r2SCAN predicts that NaCmNb4O12 (I4/mmm) has a net moment of 0.00 μB per formula unit. r2SCAN gives CmNiPb (#62) a net moment of 0.00 μB per formula unit.